First-principles data

* aluminium orthovanadate (AlVO4) (Cmcm): DFT (r2SCAN) volume of the unit cell (Z = 4) 258.4 Å³, volume per atom 10.77 Å³
* NO2 (R-3m): r2SCAN+D4 cell volume (hexagonal axes) 433.8 Å³, number of atoms in the cell 36
* FeCo3Pt4Ni6 (Pm): DFT-PBEsol unit-cell volume (Z = 1) 170.0 Å³, volume per atom 12.14 Å³
* LiTaO3 (R-3c): DFT-PBEsol cell volume V (hexagonal axes) 319.0 Å³, number of formula units Z 6, volume per atom 10.63 Å³
* PbCdSe2 (Cm): DFT-PBEsol unit cell volume (Z = 8) 1001 Å³
* Ir3Co4Rh (P4mm): MACE-MPA-0 (machine-learned potential) cell volume (8 atoms) 102.4 Å³
* cobalt monoboride (CoB) (Pnma): DFT-PBEsol cell volume V 60.14 Å³, number of atoms in the cell 8, volume per atom 7.518 Å³
* Ga3AlN3As (Pm): DFT (r2SCAN) unit-cell volume (8 atoms) 108.1 Å³